PtNi2 [P-3m1]; PBEsol (remark: another spin order may be lower); magnetic moment: 1.61 μB per formula unit
GeSb2Po2Se2 [R-3m]; r2SCAN+D4; total magnetic moment per formula unit: 0.00 μB
In2MnHf2S6 [C2/m]; PBEsol (remark: another spin order may be lower); total magnetic moment per formula unit: 4.98 μB
AgFeBr4 [P-42c]; r2SCAN+U+rVV10; total magnetic moment: 0.00 μB per formula unit
TlBiO2 [P21/m]; r2SCAN; magnetic moment: 0.00 μB per formula unit
ErFe2Si2 [I4/mmm]; r2SCAN (remark: 4f moments left out); total magnetic moment: 4.96 μB/formula unit
CrAsBr [P3m1]; rev-vdW-DF2 (remark: another spin order may be lower); magnetic moment: 2.04 μB/formula unit
O3-nickel(IV) oxide; r2SCAN+U; net moment per formula unit: 0.00 μB
Ba2ZrRuO6 [P4/mmm]; PBEsol (remark: doubtful; another spin order may be lower); magnetic moment per formula unit: 1.96 μB
NaPaN2 [R-3m]; r2SCAN+rVV10; magnetic moment: 0.00 μB per formula unit
MnCoPtNi [Pmmm]; BLYP (remark: another spin order may be lower); total magnetic moment: 6.11 μB per formula unit
LiCrTe2 [P-3m1]; TASK (remark: other calculations of this phase find no net moment); total magnetic moment: 3.0 μB per formula unit
K2MnPdCl6 [P4/m]; r2SCAN+U; total magnetic moment per formula unit: 0.00 μ_B
BaLuPt [P4/nmm]; r2SCAN+rVV10; total magnetic moment: 0.00 μB/formula unit
Ba2EuCu3O7 [Pmmm]; r2SCAN; total spin moment: 0.00 μB/formula unit
RbLuCl4 [Pbcn]; r2SCAN+rVV10; total magnetic moment: 0.00 μB/formula unit
MnO [P42/mmc]; r2SCAN (remark: another spin order may be lower); net magnetic moment: 3.77 μB/formula unit
MnCo4Al2Cd [Pmmm]; mBEEF (remark: another spin order may be lower); total spin moment per formula unit: 6.37 μB
thallium calcium bromide [Cmcm]; HSEsol; total magnetic moment: 0.00 μB per formula unit
CaHf5O11 [Cmcm]; r2SCAN; total magnetic moment per formula unit: 0.00 μ_B
monoclinic GaTe [C2/m]; r2SCAN+rVV10; magnetic moment per formula unit: 0.00 μB
CsHgIn2Br8 [R-3]; r2SCAN+rVV10; total magnetic moment: 0.00 μB per formula unit
Mg3MnScN4 [C2/m]; r2SCAN; magnetic moment per formula unit: 3.59 μB
Zr4Co7Si6 [Im-3m]; r2SCAN; total magnetic moment per formula unit: 0.87 μB
Heusler GdPd2In; r2SCAN; magnetic moment: 0.00 μB/formula unit
Y5Fe4Rh11B4 [P4/mmm]; PBE (remark: another spin order may be lower); magnetic moment: 7.10 μB per formula unit
La6IrGa2 [P-62m]; PBEsol; net magnetic moment: 0.00 μB per formula unit
RaMn(CO3)F2 [P63/m]; r2SCAN+U; magnetic moment: 0.00 μB/formula unit
SrRh3Be2 [P6/mmm]; r2SCAN; magnetic moment per formula unit: 0.00 μB
NaI2O4F3 [C2/m]; r2SCAN; magnetic moment per formula unit: 0.00 μB
AcPtSn [P-62m]; r2SCAN; magnetic moment: 0.00 μB per formula unit
K2CuO3 [Cmc21]; r2SCAN; total magnetic moment: 3.0 μB/formula unit